Calculated properties

HSE06 run on BaMn2Bi2 (P-3m1) (remark: not the ground state) finished: conventional cell volume = 167.1 Å³, number of atoms in the cell = 5, volume per atom = 33.42 Å³
r2SCAN+rVV10 run on HfNiAs2 (P63/mmc) finished: conventional cell volume = 266.2 Å³, number of formula units Z = 4, volume per atom = 16.64 Å³
PBEsol run on AgScSe4Ti (Imma) finished: conventional cell volume (Z = 4) = 642.9 Å³, volume per atom = 22.96 Å³
PBEsol run on Al2PSbZr4 (Pm) finished: conventional cell volume = 152.9 Å³, number of formula units Z = 1
PBEsol run on CN (Pnnm) finished: conventional cell volume (8 atoms) = 49.10 Å³
PBEsol run on ordered Sn0.4375Si0.5625 (R3m) finished: conventional cell volume (hexagonal axes) = 1246 Å³, number of atoms in the cell = 48
r²SCAN run on InO5SiTb (P212121) finished: conventional cell volume (32 atoms) = 417.9 Å³
r²SCAN run on Co6MoTi (Pmm2) finished: conventional cell volume = 95.04 Å³, number of formula units Z = 1, volume per atom = 11.88 Å³
r²SCAN run on Ca2Cr2N3 (C2/m) finished: conventional cell volume (14 atoms) = 185.6 Å³
MACE-MPA-0 (machine-learned potential) run on ordered K0.5Li0.5NbO3 (R3) finished: conventional cell volume (hexagonal axes) = 452.9 Å³, number of atoms in the cell = 30, volume per atom = 15.10 Å³
LDA run on Au2InSb (P4/mmm) finished: conventional cell volume (4 atoms) = 87.95 Å³, volume per atom = 21.99 Å³
Tersoff (force field) run on zinc(II) oxide (ZnO) (Pnma) finished: conventional cell volume (Z = 8) = 197.6 Å³
LDA run on CSi5Sn2 (Cmm2) finished: conventional cell volume = 313.0 Å³, number of formula units Z = 2
r²SCAN run on B5BeMoTa2 (C2) finished: conventional cell volume = 165.4 Å³, number of formula units Z = 2
vdW-DF3-opt1 run on Ir2ZnZr (P4/mmm) finished: conventional cell volume = 61.42 Å³, number of formula units Z = 1
r2SCAN+rVV10 run on Hg3BeSe4 (I-42m) finished: conventional cell volume (Z = 2) = 405.3 Å³